TaS2 (tantalum disulphide) (R-3m, rhombohedral); r2SCAN+rVV10; volume of the unit cell (hexagonal axes): 354.6 Å³; number of atoms in the cell: 18; volume per atom: 19.70 Å³
La2Al3Si3 (lanthanum aluminum silicide) (P3m1, trigonal); DFT-r2SCAN; volume of the unit cell: 178.6 Å³; number of formula units Z: 1
half-Heusler LiMgBi; DFT-r2SCAN; volume of the unit cell (Z = 4): 310.9 Å³; volume per atom: 25.91 Å³
ordered Al0.5Ga0.5N (Pmc21, orthorhombic); MACE-MPA-0 (machine-learned potential); volume of the unit cell (8 atoms): 89.47 Å³